Calculated properties

crystal  symmetry  method  result
NiBSb2  P-1  r2SCAN+rVV10  unit cell volume (80 atoms) 1486 Å³
Cu2SnSeS2  Cmc21  r2SCAN+rVV10  cell volume (24 atoms) 497.8 Å³
Ca2IrGaN  P4/mmm  DFT-r2SCAN  volume of the unit cell 94.71 Å³; number of atoms in the cell 5
Rb2KTcO4  I-4  DFT-r2SCAN  unit cell volume (16 atoms) 321.6 Å³; volume per atom 20.10 Å³
SrTiSb2  R-3m  PET-OMAD-S (machine-learned potential)  volume of the conventional unit cell (hexagonal axes, Z = 3) 327.2 Å³; volume per atom 27.27 Å³
Na2PtGe  P63/mmc  r2SCAN+rVV10  unit cell volume (Z = 2) 159.0 Å³
ZrMnCoGe  F-43m  DFT-HSE06  cell volume V 214.5 Å³; number of atoms in the cell 16
defect chalcopyrite cadmium gallium selenide  I-4  DFT (LDA)  unit cell volume 341.0 Å³; number of atoms in the cell 14
FeCo2Ni4Au  Pmm2  EAM (force field)  unit cell volume (8 atoms) 94.16 Å³; volume per atom 11.77 Å³
Ag2ZnSiS2Te2  C2  PET-MAD-S 1.6 (machine-learned potential)  unit cell volume 807.8 Å³; number of atoms in the cell 32
Tl5Br4Cl  Immm  r2SCAN+rVV10  cell volume 703.0 Å³; number of atoms in the cell 20; volume per atom 35.15 Å³
CsNaAu2Te2  Ibam  vdW-DF3-opt2  unit cell volume 843.1 Å³; number of atoms in the cell 24